DFT results

With BLYP, we obtain for orthorhombic MoRu3RhAl3 (Amm2, orthorhombic) a volume of the conventional unit cell of 231.7 Å³ and a number of formula units Z of 2.
Calculations on Mg4VO5 (I4/m) with r2SCAN+U yield a conventional cell volume (20 atoms) of 189.8 Å³ and a volume per atom of 9.490 Å³.